{"compound": "Rh₄MnCr₃", "space_group": "I4/mmm, tetragonal", "method": "r2SCAN", "Mn-site V_zz [×10²¹ V/m²]": -0.87, "asymmetry parameter η of the Mn EFG tensor": 0.00, "magnitude of e²qQ/h at the Mn site [MHz]": 6.98, "highest nuclear quadrupole resonance frequency of manganese [MHz]": 2.09, "Rh-site V_zz [×10²¹ V/m²]": 2.68, "asymmetry parameter η of the Rh EFG tensor": 0.18}
{"compound": "CrMn₂SbS₆", "space_group": "C2/c, monoclinic", "method": "r²SCAN+rVV10", "remark": "the magnetic order is undecided", "largest atomic magnetic moment [μ_B]": 4.09, "absolute spin polarisation at the Fermi level [%]": 67}
{"compound": "L12 Ga₃Sc", "system": "interstitial He (Heᵢ)", "method": "r2SCAN", "difference in total cell magnetic moment (with minus without one interstitial He atom) [μ_B]": 0.00}
{"compound": "PuRh3B2", "space_group": "P6/mmm", "method": "r2SCAN", "N_6d(E_F) of Pu in states/(eV·Pu atom)": 0.16, "N_5f(E_F) of Pu in states/(eV·Pu atom)": 0.85, "N_4d(E_F) of Rh in states/(eV·Rh atom)": 0.40, "N_2p(E_F) of B in states/(eV·B atom)": 0.11}
{"compound": "Ni₃Fe", "space_group": "Pmmm, orthorhombic", "method": "r2SCAN", "spectral width of the hyperbolic regime [eV]": 0.00, "average interband contribution to Im(ε) in the 800–2500 nm range": 28}
{"compound": "PdCu", "space_group": "I41/amd", "method": "r2SCAN", "B_0 [GPa]": 173}
{"compound": "Pt₉Si", "space_group": "Cmcm, orthorhombic", "method": "r2SCAN", "calculated density [g/cm^3]": 19.15, "energy relative to competing phases [meV per atom]": 10, "atomisation energy per atom [eV per atom]": 5.81, "DOS at the Fermi level [per eV per atom]": 1.24}
{"compound": "C₁₇H₁₃N₃OS", "space_group": "P2₁/m, monoclinic", "method": "r²SCAN+rVV10 shifted to the HSE06 gap", "n(0)": 1.92, "high-frequency dielectric constant": 3.68, "refractive index at a wavelength of 589 nm": 2.05, "long-wavelength birefringence": 0.549, "birefringence (λ = 589 nm)": 0.726, "direct absorption onset at α = 1 μm⁻¹ [eV]": 2.72}
{"compound": "Pb₃Ba₂O₈", "space_group": "C2/m, monoclinic", "method": "r²SCAN shifted to the HSE06 gap", "n(0)": 2.05, "high-frequency dielectric constant": 4.19, "refractive index at a wavelength of 589 nm": 2.14, "long-wavelength birefringence": 0.060, "birefringence (λ = 589 nm)": 0.063, "direct absorption onset at α = 1 μm⁻¹ [eV]": 2.87}
{"compound": "TlRbB₂Cl₈", "space_group": "P3̄, trigonal", "method": "r²SCAN+rVV10 shifted to the HSE06 gap", "n(0)": 1.72, "high-frequency dielectric constant": 2.96, "refractive index at a wavelength of 589 nm": 1.74, "long-wavelength birefringence": 0.008, "birefringence (λ = 589 nm)": 0.009, "Abbe value": 42}
{"compound": "MnFe2Br8", "space_group": "C2/m", "method": "r²SCAN+U+rVV10", "E_hull [meV per atom]": 43, "calculated density [g/cm^3]": 4.03}
{"compound": "Ga₃Nb₄", "space_group": "P6/mmm, hexagonal", "system": "-0.5% [11̄00] uniaxial strain", "method": "r2SCAN", "cell volume per atom [Å³ per atom]": 16.4}
{"compound": "SnAgYTe₃", "space_group": "P2₁/m, monoclinic", "method": "r²SCAN+rVV10", "E_hull [meV per atom]": 48, "atomisation energy per atom [eV per atom]": 3.85, "calculated density [g/cm^3]": 6.45, "SOC-corrected formation energy [eV per atom]": -0.760}
{"compound": "PbGaIO₆", "space_group": "P312, trigonal", "method": "MACE-MPA-0 (machine-learned potential)", "cell volume per atom [Å³ per atom]": 14.6}
{"compound": "NdNaO₂", "space_group": "R3̄m, rhombohedral", "system": "at a pressure of 9 GPa", "method": "MS1", "largest on-site spin moment [μ_B]": 2.613}
{"compound": "SnAgSr₂", "space_group": "P4/mmm, tetragonal", "method": "r2SCAN", "interband part of Im ε(ω) at a photon energy of 3 eV": 6.9, "interband part of Im ε(ω) at a photon energy of 5 eV": 3.7}